DFT results

1. CaAg3Ga2 (space group Cmmm), -1% biaxial strain in the (001) plane: r2SCAN maximum distance from Ag to its first-shell neighbors 3.400 Å, out-of-plane strain normal to (001) 0.640 %
2. Ag2O2Pd (space group Immm), -2% biaxial strain in the (010) plane: r2SCAN maximum distance from Ag to its first-shell neighbors 2.315 Å, out-of-plane strain normal to (010) 1.615 %